| crystal | space group | functional | result |
|---|---|---|---|
| CrBa2TeO6 | Fm-3m | r2SCAN | electronic DOS in a window of about ±0.2 eV centered on the Fermi energy 0.116 states/eV per atom; largest local spin magnetic moment μ_spin 2.865 μB |
| GaC4N2H4Cl3 | C2/c | r2SCAN+rVV10 | electron m* (∥ b) 2.7 m₀; electron effective mass at 5° from the a axis 4.0 m₀ |